{"compound": "C14H14Cl2N2O4Pt", "space_group": "C2/c", "method": "PET-OMat-S+D3(BJ) (machine-learned potential)", "cell volume [Å³]": 1596, "number of formula units Z": 4, "volume per atom [Å³]": 10.79}
{"compound": "Cd3Hg4S3Se4", "space_group": "R3m", "method": "PBEsol", "cell volume (hexagonal axes) [Å³]": 907.5, "number of atoms in the cell": 42}
{"compound": "Sc4PS2", "space_group": "Cmcm", "method": "r2SCAN", "cell volume (28 atoms) [Å³]": 523.3, "volume per atom [Å³]": 18.69}
{"compound": "Sc4N2S3", "space_group": "C2/m", "method": "r2SCAN", "cell volume (Z = 2) [Å³]": 313.7, "volume per atom [Å³]": 17.43}